{"compound": "AlGa2Te3", "space_group": "No. 12", "method": "r2SCAN+rVV10", "net moment [μB/formula unit]": 0.00}
{"compound": "Ca2AlTiO6", "space_group": "P21/c", "method": "r2SCAN", "magnetic moment [μB/formula unit]": 1.0}
{"compound": "OsTiP", "space_group": "No. 46", "method": "PBE", "net magnetic moment [μB per formula unit]": 0.00}
{"compound": "AlCa3Sb3", "space_group": "No. 62", "method": "r2SCAN+rVV10", "total magnetic moment [μB/formula unit]": 0.00}
{"compound": "Mn3AgNa5O6", "space_group": "No. 15", "method": "r2SCAN", "net magnetic moment [μB per formula unit]": 0.00}
{"compound": "FeHf2N", "space_group": "No. 166", "method": "mBEEF", "remark": "another spin order may be lower", "net moment [μB/formula unit]": 1.32}
{"compound": "alpha-LiAlO2", "space_group": "R-3m", "method": "r2SCAN+D4", "net magnetic moment [μB per formula unit]": 0.00}
{"compound": "Bi2O3 (bismuth(III) oxide)", "space_group": "No. 63", "method": "r2SCAN", "net magnetic moment [μB/formula unit]": 0.00}
{"compound": "Ru2AlSi2", "space_group": "P4/mmm", "method": "r2SCAN", "total spin moment [μB/formula unit]": 0.00}
{"compound": "Al3O4", "space_group": "No. 14", "method": "r2SCAN", "net magnetic moment [μB per formula unit]": 0.00}
{"compound": "NiCdS2", "space_group": "No. 156", "method": "r2SCAN", "remark": "another spin order may be lower", "magnetic moment per formula unit [μB]": 1.74}
{"compound": "CuV2O6 (copper metavanadate)", "space_group": "No. 12", "method": "BLYP", "remark": "other calculations of this phase find no net moment", "net magnetic moment [μB/formula unit]": 1.00}
{"compound": "TaCu2AgSe4", "space_group": "No. 111", "method": "r2SCAN", "total spin moment per formula unit [μB]": 0.00}
{"compound": "Al2ZnPtPd2", "space_group": "No. 26", "method": "r2SCAN", "magnetic moment [μB/formula unit]": 0.00}
{"compound": "CrO2 (chromium dioxide)", "space_group": "No. 61", "method": "r2SCAN+U", "net magnetic moment [μB per formula unit]": 2.00}
{"compound": "Ba2SrAlO4F", "space_group": "P4/nmm", "method": "r2SCAN", "total magnetic moment [μB per formula unit]": 0.00}